First-principles data

- monoclinic rhodium indium antimonide Rh4InSb3 in #6: r2SCAN meta-GGA unscreened intraband plasma energy 3.38 eV, minimum unscreened plasma energy over polarizations 2.42 eV, lowest volume plasmon energy Ep 17.15 eV, solar absorptivity of the opaque material 48 %, visible light transmission (VLT) through a 10 nm film 26 %, spectral width of the indefinite-permittivity range 0.00 eV
- orthorhombic Ba-Rh-Pd-Al compound BaRhPdAl5 in #44: r2SCAN meta-GGA unscreened intraband plasma energy 4.69 eV, minimum unscreened plasma energy over polarizations 3.46 eV, lowest volume plasmon energy Ep 12.77 eV, quasi-static Q_LSPR (−ε1/ε2) at 633 nm 0.47, solar absorptivity of the opaque material 38 %, visible light transmission (VLT) through a 10 nm film 35 %
- Nb3AuN in Cmcm: r2SCAN meta-GGA unscreened intraband plasma energy 3.06 eV, minimum unscreened plasma energy over polarizations 2.55 eV, lowest volume plasmon energy Ep 16.13 eV, solar absorptivity of the opaque material 41 %, visible light transmission (VLT) through a 10 nm film 18 %, spectral width of the indefinite-permittivity range 0.00 eV
- monoclinic La-Pt compound La6Pt5 in #12: r2SCAN meta-GGA unscreened intraband plasma energy 2.98 eV, minimum unscreened plasma energy over polarizations 2.73 eV, lowest volume plasmon energy Ep 2.57 eV, energy width of the transparent range above the plasmon 0.00 eV, quasi-static Q_LSPR (−ε1/ε2) at 633 nm 0.78, solar absorptivity of the opaque material 42 %
- Ti2TaSe6 in P-31m: r²SCAN+rVV10 unscreened intraband plasma energy 2.89 eV, minimum unscreened plasma energy over polarizations 1.08 eV, lowest volume plasmon energy Ep 20.25 eV, solar absorptivity of the opaque material 59 %, visible light transmission (VLT) through a 10 nm film 55 %, spectral width of the indefinite-permittivity range 0.10 eV
- tetragonal Sr-Mg-Au-In compound Sr2Mg4Au3In in #115: r2SCAN meta-GGA unscreened intraband plasma energy 4.91 eV, minimum unscreened plasma energy over polarizations 3.19 eV, lowest volume plasmon energy Ep 8.99 eV, quasi-static Q_LSPR (−ε1/ε2) at 633 nm 1.5, solar absorptivity of the opaque material 25 %, visible light transmission (VLT) through a 10 nm film 38 %
- cubic Sr-Ir-Sn compound Sr3Ir4Sn4 in #217: r2SCAN meta-GGA unscreened intraband plasma energy 2.12 eV, lowest volume plasmon energy Ep 12.43 eV, solar absorptivity of the opaque material 54 %, visible light transmission (VLT) through a 10 nm film 35 %, average interband ε₂ between 800 and 2500 nm 22
- monoclinic Ca-Pd-Bi compound Ca8Pd2Bi in #12: r2SCAN meta-GGA unscreened intraband plasma energy 2.28 eV, minimum unscreened plasma energy over polarizations 2.16 eV, lowest volume plasmon energy Ep 9.81 eV, quasi-static Q_LSPR (−ε1/ε2) at 633 nm 0.63, solar absorptivity of the opaque material 44 %, visible light transmission (VLT) through a 10 nm film 48 %
- orthorhombic Sr-Mg-Pt-Ga compound SrMgPtGa2 in #44: r2SCAN meta-GGA unscreened intraband plasma energy 5.08 eV, minimum unscreened plasma energy over polarizations 4.50 eV, lowest volume plasmon energy Ep 12.12 eV, quasi-static Q_LSPR (−ε1/ε2) at 633 nm 0.39, solar absorptivity of the opaque material 36 %, visible light transmission (VLT) through a 10 nm film 27 %
- orthorhombic Ge3SiY4 in #25: r2SCAN meta-GGA unscreened intraband plasma energy 3.79 eV, minimum unscreened plasma energy over polarizations 1.91 eV, lowest volume plasmon energy Ep 15.07 eV, solar absorptivity of the opaque material 52 %, visible light transmission (VLT) through a 10 nm film 33 %, spectral width of the indefinite-permittivity range 0.48 eV
- tetragonal Sr-Mg-Ag compound SrMg9Ag2 in #141: r2SCAN meta-GGA unscreened intraband plasma energy 3.79 eV, minimum unscreened plasma energy over polarizations 2.90 eV, lowest volume plasmon energy Ep 9.70 eV, quasi-static Q_LSPR (−ε1/ε2) at 633 nm 1.2, solar absorptivity of the opaque material 22 %, visible light transmission (VLT) through a 10 nm film 26 %
- Rh2TaIn in Pmmm: r2SCAN meta-GGA unscreened intraband plasma energy 5.11 eV, minimum unscreened plasma energy over polarizations 3.30 eV, lowest volume plasmon energy Ep 13.69 eV, solar absorptivity of the opaque material 45 %, visible light transmission (VLT) through a 10 nm film 24 %, spectral width of the indefinite-permittivity range 0.00 eV
- ThCr2Si2-type As2BaPd2 in #139: r2SCAN meta-GGA unscreened intraband plasma energy 4.76 eV, minimum unscreened plasma energy over polarizations 4.30 eV, lowest volume plasmon energy Ep 3.01 eV, energy width of the transparent range above the plasmon 0.00 eV, quasi-static Q_LSPR (−ε1/ε2) at 633 nm 0.26, solar absorptivity of the opaque material 48 %
- cubic Nb-Mn-Fe compound Nb2MnFe in #225: r2SCAN meta-GGA unscreened intraband plasma energy 4.03 eV, lowest volume plasmon energy Ep 21.03 eV, solar absorptivity of the opaque material 38 %, visible light transmission (VLT) through a 10 nm film 12 %, average interband ε₂ between 800 and 2500 nm 46
- tetragonal Hf-Zr-Ti compound HfZr2Ti in #119: r2SCAN meta-GGA unscreened intraband plasma energy 4.65 eV, minimum unscreened plasma energy over polarizations 4.56 eV, lowest volume plasmon energy Ep 8.40 eV, quasi-static Q_LSPR (−ε1/ε2) at 633 nm 0.26, solar absorptivity of the opaque material 37 %, visible light transmission (VLT) through a 10 nm film 25 %
- monoclinic Mg-Ir-Ga compound MgIrGa4 in #12: r2SCAN meta-GGA unscreened intraband plasma energy 4.84 eV, minimum unscreened plasma energy over polarizations 3.00 eV, lowest volume plasmon energy Ep 15.13 eV, solar absorptivity of the opaque material 38 %, visible light transmission (VLT) through a 10 nm film 19 %, spectral width of the indefinite-permittivity range 0.00 eV
- orthorhombic Ca-Ag-Ga compound CaAgGa2 in #63: r2SCAN meta-GGA unscreened intraband plasma energy 4.68 eV, minimum unscreened plasma energy over polarizations 4.48 eV, lowest volume plasmon energy Ep 12.40 eV, quasi-static Q_LSPR (−ε1/ε2) at 633 nm 0.31, solar absorptivity of the opaque material 38 %, visible light transmission (VLT) through a 10 nm film 24 %
- orthorhombic Mg-Pt-Au compound Mg6PtAu2 in #71: r2SCAN meta-GGA unscreened intraband plasma energy 6.48 eV, minimum unscreened plasma energy over polarizations 6.39 eV, lowest volume plasmon energy Ep 8.93 eV, quasi-static Q_LSPR (−ε1/ε2) at 633 nm 1.6, solar absorptivity of the opaque material 22 %, visible light transmission (VLT) through a 10 nm film 29 %
- Sr2Ni2Cu in R-3m: r²SCAN+rVV10 unscreened intraband plasma energy 3.63 eV, minimum unscreened plasma energy over polarizations 2.86 eV, lowest volume plasmon energy Ep 6.41 eV, quasi-static Q_LSPR (−ε1/ε2) at 633 nm 0.42, solar absorptivity of the opaque material 42 %, visible light transmission (VLT) through a 10 nm film 48 %
- Cu4Au2Ga in Cmmm: r2SCAN meta-GGA unscreened intraband plasma energy 6.37 eV, minimum unscreened plasma energy over polarizations 5.56 eV, quasi-static Q_LSPR (−ε1/ε2) at 633 nm 1.1, solar absorptivity of the opaque material 26 %, visible light transmission (VLT) through a 10 nm film 31 %, spectral width of the indefinite-permittivity range 0.00 eV
- TiNbAuZn in Pmmm: r2SCAN meta-GGA unscreened intraband plasma energy 4.73 eV, minimum unscreened plasma energy over polarizations 4.43 eV, lowest volume plasmon energy Ep 4.83 eV, energy width of the transparent range above the plasmon 0.00 eV, quasi-static Q_LSPR (−ε1/ε2) at 633 nm 0.18, solar absorptivity of the opaque material 37 %
- tetragonal lanthanum zinc gallium germanide La2Zn3GaGe4 in #115: r2SCAN meta-GGA unscreened intraband plasma energy 5.06 eV, minimum unscreened plasma energy over polarizations 1.85 eV, lowest volume plasmon energy Ep 14.01 eV, quasi-static Q_LSPR (−ε1/ε2) at 633 nm 0.01, solar absorptivity of the opaque material 36 %, visible light transmission (VLT) through a 10 nm film 15 %
- monoclinic Pt-Cu-Al compound Pt8Cu2Al in #12: r2SCAN meta-GGA unscreened intraband plasma energy 3.27 eV, minimum unscreened plasma energy over polarizations 3.21 eV, quasi-static Q_LSPR (−ε1/ε2) at 633 nm 0.50, solar absorptivity of the opaque material 30 %, visible light transmission (VLT) through a 10 nm film 16 %, spectral width of the indefinite-permittivity range 0.00 eV
- hexagonal scandium silicide Sc2Si in #189: r2SCAN meta-GGA unscreened intraband plasma energy 1.95 eV, minimum unscreened plasma energy over polarizations 1.36 eV, lowest volume plasmon energy Ep 15.22 eV, solar absorptivity of the opaque material 53 %, visible light transmission (VLT) through a 10 nm film 25 %, spectral width of the indefinite-permittivity range 0.00 eV